DFT results

Crystal & Symmetry & Case & Theory & Remark & Result \\
\hline
YAgSeTe & Cmm2 & neutral Se interstitial, 32-atom cell, from the pure elements & DFT-HSE06 & doubtful: it includes the strain energy of another functional's geometry & defect formation energy 0.66 eV \\
CaLaNi$_{2}$Pt$_{6}$B$_{2}$ & Cmmm & - & DFT-r2SCAN & - & g(E$_{F}$) 0.45 per eV per atom \\
SnNb$_{2}$O$_{6}$(100) covered by BiNbO$_{4}$(010) & - & - & r2SCAN+rVV10 & - & ideal work of separation (W$_{sep}$) 1.69 J m⁻²; minimum atom–atom distance between film and substrate 2.12 Å; potential step due to the interface dipole -1.55 eV \\
Y$_{3}$GaO$_{6}$ & Cmc2$_{1}$ & - & r2SCAN+rVV10 & - & cell volume per atom 13.2 Å3/atom \\
Pd3FeAg2 & P4/mmm & - & DFT-r2SCAN & - & lowest q = 0 optical phonon frequency ν$_{opt}$ (minus sign if imaginary) 71.71 cm-1 \\
Ni$_{2}$B/c-BN(001) interface & - & - & r2SCAN with HSE06 band edges & this method failed its lab check & electron Schottky barrier 3.34 eV; hole Schottky barrier 2.44 eV \\
marcasite FeS$_{2}$ & - & - & r2SCAN with HSE06 band edges & - & p-type Fermi-level pinning energy relative to the valence band maximum -0.52 eV; n-type Fermi-level limit below the conduction band edge 0.12 eV \\
Ce3Ga3Ge2O10S3 & P-62c & - & DFT-r2SCAN & - & length of lattice vector a 10.140 Å; unit-cell parameter c 7.394 Å \\
CsKSnO3 & C2/c & - & DFT-r2SCAN & - & energy above hull (E$_{hull}$) 0.0 meV/atom; atomisation energy per atom 4.00 eV/atom; density 4.80 g/cm^3; heat of formation with spin-orbit effects included -1.778 eV/atom \\
BiSb$_{3}$Te$_{6}$ & R$\bar{3}$m & Cl interstitial defect & r2SCAN+rVV10, against HSE06's band edges & - & donor ionization energy 0.42 eV; acceptor CTL w.r.t. VBM 0.11 eV; ionization energy of the deepest defect level, measured from the nearer band edge 0.11 eV \\
YGe & Cmcm & - & DFT-r2SCAN & - & magnetic moment per atom 0.04 μ_B/atom \\
K2PuNb3O12 & No. 166 & - & r2SCAN+U & - & magnitude of the Pu spin magnetic moment with spin-orbit coupling 1.15 μ_B \\